Within r2SCAN meta-GGA, NiGaSn in Cmce is found to have a unit-cell volume of 404.2 Å³ and a number of formula units Z of 8.
Within r2SCAN meta-GGA, Hf2ZrNi in No. 123 is found to have a unit-cell volume of 76.18 Å³, a number of atoms in the cell of 4 and a volume per atom of 19.05 Å³.